Computed values

crystal & space group & experiment & functional & remark & heat of formation [eV per atom] \\
\hline
AgPt3Au2 & C2 & - & r2SCAN+rVV10 & doubtful: it includes the strain energy of another functional's geometry & 0.02 \\
CaCuSi & P63/mmc & - & r²SCAN & - & -0.42 \\
CaRh6Sb4 & P-6m2 & - & r²SCAN & - & -0.61 \\
Mg7Ag & No. 229 & - & r²SCAN & - & -0.01 \\
KGdSc4S6 & P-3m1 & - & r²SCAN & - & -2.10 \\
AgCl2 & No. 14 & - & r2SCAN+rVV10 & - & -0.57 \\
As2O3 & P42/nmc & As2O3 (phase not stated): formation enthalpy -157 kcal/mol (298 K) & r2SCAN+D4 & - & -1.20 \\
PaZrN2 & Pnma & - & r²SCAN & - & -1.80 \\